Computed values

SevenNet-l3i5 (machine-learned potential) predicts that CoW (space group Pm-3m, no. 221) (remark: not the ground state) has a volume of the unit cell of 27.19 Å³ and a number of formula units Z of 1. PBEsol gives CNNb2 (space group P3m1, no. 156) a conventional cell volume of 53.48 Å³, a number of formula units Z of 1 and a volume per atom of 13.37 Å³. r²SCAN gives Br5Nb (space group P-1, no. 2) a unit cell volume of 401.0 Å³ and a number of atoms in the cell of 12. PBEsol gives Fe4Ta4Ti3V (space group P2/m, no. 10) a unit cell volume of 169.5 Å³ and a number of atoms in the cell of 12. PET-OMAD-S (machine-learned potential) predicts that CuAsSe4 (space group C2/m) has a conventional cell volume (Z = 2) of 235.7 Å³. rev-vdW-DF2 predicts that RuSe2 (space group C2/m, no. 12) has a unit-cell volume (24 atoms) of 470.8 Å³. PBEsol gives Cd3PbS3Se (space group R3m, no. 160) a unit cell volume (hexagonal axes) of 667.9 Å³ and a number of atoms in the cell of 24. r²SCAN predicts that PtAu2Al (space group I4/mcm) has a cell volume (16 atoms) of 256.7 Å³. r2SCAN+rVV10 gives Ag2AuBr8Sr (space group P2/m, no. 10) a unit-cell volume (Z = 1) of 369.0 Å³. r²SCAN gives HfLa2O4 (space group R3m, no. 160) a unit cell volume (hexagonal axes, Z = 27) of 3370 Å³ and a volume per atom of 17.83 Å³. MACE-MPA-0 (machine-learned potential) predicts that Sc3NiAl3Si2 (space group P-62m) has a unit cell volume (Z = 1) of 147.9 Å³. MACE-MPA-0+D3(BJ) (machine-learned potential) gives BaBr4Cs2I2Mg (space group I4/mmm, no. 139) a cell volume (20 atoms) of 833.3 Å³. r²SCAN gives BiK2NbO6 (space group Pmm2, no. 25) a cell volume of 138.2 Å³ and a number of atoms in the cell of 10. r²SCAN predicts that H4Li4Pd (space group P4/mmm, no. 123) has a conventional cell volume (Z = 2) of 161.8 Å³. HSE06 gives Bi2F4MgO2 (space group Pbca, no. 61) a conventional cell volume of 474.8 Å³ and a number of formula units Z of 4. PBEsol predicts that BaH2 (space group Pnma) has a cell volume V (Z = 4) of 213.9 Å³ and a volume per atom of 17.83 Å³.